First-principles data

r2SCAN+rVV10 gives orthorhombic NaCu₂NbS₄ [Ama2] a net magnetization of 0.00 μB per atom.

r2SCAN+rVV10 with HSE06 band edges gives a C dopant on a P site in orthorhombic BaCaMgSbP [Cmc2₁] a luminescence band width at 300 K for capture of an electron by the defect with charge 0 of 0.31 eV.

r2SCAN with HSE06 band edges gives Cu2ZnSiSe4 [Pmn21] a p-type limit of EF − EV of 0.03 eV and a depth of the n-type pinning level below EC of 1.05 eV.

DSH gives tetragonal Pb₄GeTe₅ [I4/mmm] (in the Pb₄SnTe₅ lattice) a calculated min. direct gap of 1.001 eV.

DFT-r2SCAN predicts that CrB4 [Immm] has a spectral reflectance R(λ) at 450 nm of 45 %, a spectral reflectance R(λ) at 550 nm of 45 %, a spectral reflectance R(λ) at 633 nm of 45 % and a spectral reflectance R(λ) at 650 nm of 45 %.

DFT-r2SCAN gives monoclinic La₆Pt₃Ge [P2₁/m] a partial DOS of La 5d states at EF per eV and La atom of 1.07, a partial DOS of La 4f states at EF per eV and La atom of 0.11, a partial DOS of Pt 5d states at EF per eV and Pt atom of 0.10, a partial DOS of Ge 4s states at EF per eV and Ge atom of 0.022 and a partial DOS of Ge 4p states at EF per eV and Ge atom of 0.32.

HSE06 + SOC gives conduction electrons in monoclinic Ba₂Cu₂O₃ [C2/m] a S at carrier concentration 1e+18 cm⁻³ and T = 300 K of -606 μV/K, a S at carrier concentration 1e+19 cm⁻³ and T = 300 K of -412 μV/K, a S at carrier concentration 1e+20 cm⁻³ and T = 300 K of -251 μV/K and a S at carrier concentration 1e+21 cm⁻³ and T = 300 K of -127 μV/K.

PBEsol+DMFT at 600 K with a fixed double counting predicts that Y4MoFe7Si8 [C2] (double counting: fixed, bands: pbesol, kelvin: 600) has a magnetic-ion share of the DMFT DOS at the gap edge where that share is smaller (0 if gapless or if a wide band sets the gap) of 0.00 %.

r2SCAN+rVV10 with HSE06 band edges gives a H interstitial in α-GeSe [Pnma] a (+1/-1) transition level above the valence band of 0.87 eV and a (+1/-1) transition level below the conduction band of 0.49 eV.

DFT-r2SCAN gives monoclinic Sr₂GdRuO₆ [C2/m] an elastic modulus c44 of 56.6 GPa, an elastic modulus c55 of 84.8 GPa, an elastic modulus c66 of 34.1 GPa, an elastic modulus c15 of 13.6 GPa, an elastic modulus c25 of -25.1 GPa and an elastic modulus c35 of -17.5 GPa.

OFR2 predicts that monoclinic CaSnCl₄ [C2/m] (remark: doubtful: it includes the strain energy of another functional's geometry) has an E_f of -1.77 eV per atom.

DFT-r2SCAN gives orthorhombic BaMgH₄ [Cmcm] (remark: has imaginary modes; without LO-TO splitting) a highest phonon wavenumber at q = 0 (without LO–TO splitting) of 1476 1/cm.

DFT-r2SCAN predicts that orthorhombic TiFe₃ [Cmcm] has a Re εr at 633 nm wavelength of 3.8 and an Im(ε) at 633 nm of 24.

r2SCAN shifted to the HSE06 gap gives monoclinic KCoMnS₃ [P2₁/m] a calculated excess of the optical onset over the energy gap of 0.80 eV, an optical absorption edge at 10 μm⁻¹ (direct transitions only) of 1.43 eV and an ideal PCE at 0.5 μm absorber thickness (direct transitions only) of 9.6 %.

DFT-PBEsol predicts that Rb2TlInO4 [P2/m] (-1% biaxial strain in the (010) plane) has a frequency of the lowest Γ-point optical mode (negative values denote imaginary frequencies) of 75.25 1/cm, an average high-frequency dielectric constant of 4.667 and an orientationally averaged refractive index in the long-wavelength limit of 2.160.

r2SCAN+rVV10 predicts that rhombohedral K₄La₃CeS₈ [R3̄m] has a me* (DOS) of 1.5 m_0, a CB effective density of states at 300 K of 4.4e+19 cm^-3, an energy offset of the next same-spin conduction band of 0.00 eV, an energy of the opposite-spin conduction band minimum above the CBM of 0.05 eV, a valence-band density-of-states effective mass of 17 m_0 and a 300 K effective density of valence-band states NV of 1.7e+21 cm^-3.

DFT-r2SCAN gives orthorhombic Ba₃CaGe₂ [Ibam] an average QTAIM atomic volume of Ba of 34.3 Å³, an average QTAIM atomic volume of Ca of 16.5 Å³ and an average QTAIM atomic volume of Ge of 54.1 Å³.

DFT-HSE06 predicts that monoclinic C₇H₄O₃Pb [P2₁/c] has a calculated bandgap energy of 3.59 eV.

DFT-r2SCAN gives LaPt5Sb [R-3] a spectral reflectance R(λ) at 450 nm of 56 %, a spectral reflectance R(λ) at 550 nm of 57 %, a spectral reflectance R(λ) at 633 nm of 59 % and a spectral reflectance R(λ) at 650 nm of 59 %.

DFT-r2SCAN gives tetragonal Sr₂SnO₄ [P4₂/ncm] a mass per unit volume of 5.70 g cm⁻³, a formation energy with respect to competing phases of -11 meV per atom and a cohesive energy of the solid of 5.22 eV per atom.

MACE-MPA-0+D3(BJ) (machine-learned potential) predicts that Hf2PtS4Se2 [P3m1] has a frequency of the lowest Γ-point optical mode (negative values denote imaginary frequencies) of 20.03 1/cm.

DFT-r2SCAN gives orthorhombic ZrCo₅Ga₇ [Imm2] a net magnetization of 0.50 μB per atom.

r2SCAN + SOC gives tetragonal LaMnRuSi₂ [I4̄m2] a magnetic anisotropy constant K of 2.25 MJ/m³, a magnetocrystalline energy of 1.2 meV per magnetic atom, an anisotropy field of 16 T, a dimensionless magnetic hardness (κ) of 4.69, a theoretical (BH)_max of 26 kJ/m³ and a total spin magnetisation (μ₀M_spin) of 0.36 T.

rVV10 predicts that pyrite-type MnTe₂ has an E_f of -0.05 eV per atom. When it is measured, the formation enthalpy is -125.6 kJ/mol.

r2SCAN+rVV10 with HSE06 band edges predicts that a ScB₂(0001) (P6/mmm) contact to InSe(0001) (P6̄m2) (remark: this method failed a lab check: a barrier's change between two metals on one substrate) has an electron Schottky barrier of 0.53 eV and a hole Schottky barrier of 0.57 eV.

PET-OMat-S (machine-learned potential) predicts that orthorhombic BiCuO₄ [Cmmm] (+1% (001) biaxial strain, out-of-plane dimension fixed) has an elastic strain energy of 2.103 meV per atom and a mean in-plane stress (negative in compression) of 2.678 GPa.

DFT-r2SCAN gives LaPt2B2C [I4/mmm] a C quadrupolar asymmetry parameter ηQ of 0.00.

DFT-r2SCAN gives hexagonal VMoGaC [P6̄m2] an ε2 at 0.5 eV excluding the intraband (Drude) term of 46, an ε2 at 0.75 eV excluding the intraband (Drude) term of 45, an ε2 at 1 eV excluding the intraband (Drude) term of 39, an ε2 at 1.25 eV excluding the intraband (Drude) term of 25, an ε2 at 1.5 eV excluding the intraband (Drude) term of 17 and an ε2 at 2 eV excluding the intraband (Drude) term of 16.

DFT-r2SCAN predicts that fcc Au has an electron-phonon resistivity at 300 K of 2.9 μΩ cm. In experiments on Au (Fm-3m), the resistivity is 2.35 μΩ cm (DC).

DFT-r2SCAN gives cubic Mn₂TiSb [Fm3̄m] a d ln μ/d ln V of the magnetic moment μ of 0.87 and a bulk modulus of 99.8 GPa.

DFT-PBEsol predicts that orthorhombic Y₃AsS₂(100) [Immm] (7.9 Å thick layer) has an electron work function of 3.08 eV.

DFT-r2SCAN predicts that tetragonal K₃PaF₈ [I4/mmm] has a volume of 17.2 Å³ per atom.